Computed values

Calculations on rhombohedral Ge3O12Te2 [R-3, no. 148] with DFT-HSE06 yield a magnetic moment of 0.00 μB/formula unit.
Calculations on tetragonal Fe7Pd [I4/mmm, no. 139] with DFT-PBEsol (remark: another spin order may be lower) yield a magnetic moment of 18.19 μB per formula unit.
With DFT-r2SCAN, we obtain for hexagonal HoInPd [P-62m, no. 189] (remark: 4f moments left out) a total magnetization per formula unit of 0.00 μB.
Calculations on Li2EuGe [Pmmn] with DFT-r2SCAN yield a magnetic moment of 7.01 μB per formula unit.
With DFT-PBEsol, we obtain for hexagonal Ir3LaNi2 [P6/mmm, no. 191] a total magnetic moment per formula unit of 0.00 μB.
With DFT-r2SCAN, we obtain for B2 RhSm (remark: 4f moments left out) a total magnetic moment of 0.00 μB per formula unit.
With DFT-r2SCAN, we obtain for hexagonal EuH3Ni5 [P6mm, no. 183] a total moment μ_tot of 0.00 μB per formula unit.
With DFT-r2SCAN, we obtain for tetragonal F4HgSr [I41/amd, no. 141] a magnetic moment of 0.00 μB/formula unit.
Calculations on Hg3Te2Cl2 [I213] with r2SCAN+rVV10 yield a magnetic moment per formula unit of 0.00 μB.
With r2SCAN+rVV10, we obtain for rhombohedral Cl9Cs3Zr2 [R-3m, no. 166] (remark: the magnetic order is undecided) a total spin moment per formula unit of 1.00 μB.
Calculations on tetragonal Ca6O4S4V [I4/mmm, no. 139] with DFT-r2SCAN (remark: another spin order may be lower) yield a net magnetic moment of 1.00 μB per formula unit.
Calculations on hexagonal MnNa6O4 [P63mc, no. 186] with PBE+U (remark: other calculations of this phase find no net moment) yield a magnetic moment of 5.00 μB/formula unit.